tetragonal MnGa2O4 (space group I-4)
functional: r2SCAN+U
mean atomic spin moment of manganese including its induced spin density: 5 μB

Pb2YNpO6 (space group P21/c)
functional: r2SCAN+U
mean Bader effective charge Q_B of Pb: 1.35 e
mean Bader effective charge Q_B of Y: 2.25 e
mean Bader effective charge Q_B of Np: 2.67 e
mean Bader effective charge Q_B of O: -1.27 e

HoSI (space group Pmmn)
functional: r2SCAN+rVV10
high-frequency edge of the phonon DOS: 343 cm⁻¹
ω_LO,max at Γ: 339 cm⁻¹
phonon band centre: 142 cm⁻¹
T_D derived from the average phonon frequency: 273 K
largest frequency gap in the phonon band structure: 40 cm⁻¹
vibrational zero-point energy: 26.5 meV atom⁻¹

kesterite AgCuZnSnSe4, Li-for-Zn substitution
functional: r2SCAN+rVV10 with HSE06 band edges
charge-state transition level (0/-) referenced to the VBM: 0.03 eV
charge-state transition level (0/-) under the CBM: 0.76 eV

rhombohedral Zr3Fe8Sn (space group R3m)
functional: r2SCAN with spin–orbit coupling
spin magnetization: 1.05 T

monoclinic LuScSi2O7 (space group C2)
functional: PET-OMAD-S (machine-learned potential)
shear sound speed (polycrystalline): 3.581 km/s
Debye characteristic temperature from elastic data: 520.1 K

RbBSe3 (space group P21/c), As on Se's site, site 4e at 0.44 0.68 0.68
functional: r2SCAN+rVV10 with HSE06 band edges
zero-phonon transition energy for electron capture by the q = 0 defect: 1.62 eV
lattice reorganization energy λ (e⁻ capture, initial q = 0): 0.89 eV
mean phonon energy of the q → q − 1 electron-capture transition with q = 0: 18 meV
lower limit on the Huang–Rhys factor for electron capture by a center of charge 0: 48.7
classical barrier for electron capture by multiphonon emission at a center of charge 0: 0.15 eV
luminescence peak if a centre of charge 0 captures an electron radiatively: 0.73 eV

tetragonal InS (space group I4/mmm)
functional: r2SCAN with spin–orbit coupling
remark: The undoped crystal's own electrons and holes change the coefficient by 10 μV/K or more up to 10¹⁹ per cm³ at 600 K and up to 10²⁰ at 900 K, and the second set's often at heavier doping and lower temperature too. Those values, of which some even have their sign reversed, hang on the gap, and on giving electrons and holes the same relaxation time. r2SCAN usually makes a gap too narrow. HSE06 gives these bands a gap of 0.63 eV
a-axis electrical conductivity per relaxation time σ/τ of the undoped material at 300 K: 0.0074 ×10¹⁸ per Ω m s
a-axis electrical conductivity per relaxation time σ/τ of the undoped material at 600 K: 0.38 ×10¹⁸ per Ω m s
a-axis electrical conductivity per relaxation time σ/τ of the undoped material at 900 K: 1.8 ×10¹⁸ per Ω m s
intrinsic c-axis conductivity normalised by the relaxation time τ at 300 K: 0.012 ×10¹⁸ per Ω m s
intrinsic c-axis conductivity normalised by the relaxation time τ at 600 K: 0.61 ×10¹⁸ per Ω m s
intrinsic c-axis conductivity normalised by the relaxation time τ at 900 K: 2.9 ×10¹⁸ per Ω m s

orthorhombic GaAl2As3 (space group Pmn2_1)
functional: DFT-PBEsol
remark: without LO-TO splitting
highest phonon wavenumber at q = 0 (without LO–TO splitting): 373 cm⁻¹

tetragonal Sr2IrCu3Sn4 (space group P-4m2)
functional: DFT-r2SCAN
plasma frequency ω_p: 4.76 eV
root-mean-square Fermi velocity: 6.42 ×10⁵ m/s
resistivity–mean free path product (ρλ): 14.9 ×10⁻¹⁶ Ω m²
minimum unscreened plasma frequency: 2.06 eV
maximum plasma frequency: 5.65 eV
resistivity scaling figure of merit ρλ for the best axis: 10.7 ×10⁻¹⁶ Ω m²

orthorhombic inverse perovskite Sr3SiO, missing O atom, optimal growth conditions for forming the defect
functional: r2SCAN+rVV10 with HSE06 band edges
remark: further charges may be stable
charge-state +1 formation energy (E_F at the VB maximum): 0.45 eV
charge-state 0 formation energy (E_F at the VB maximum): 0.92 eV

tetragonal SnGe2Si (space group I-42d), (001)-oriented surface, terminated by SnSi over 2 Ge, from the bulk band edges
functional: DFT-r2SCAN
CBM depth below vacuum: 3.82 eV